We ran MACE-MPA-0 (machine-learned potential) on ScCu7O12 [Im-3] and found that its cell volume is 390.0 Å³ and its number of atoms in the cell is 40.